- zinc-blende InP (space group F-43m), interstitial Pd: r2SCAN+rVV10 Pd binding energy (one added atom) -0.80 eV, relaxation volume of one Pd interstitial 8.5 Å^3, net cell magnetic moment change ΔM for one added Pd atom 0.00 μ_B